ClF6K in R-3 / r2SCAN+D3(BJ) / volume 13.7 A^3/atom
Ga6PdRu5 in Immm / r²SCAN / average interband contribution to Im(ε) in the 800–2500 nm range 21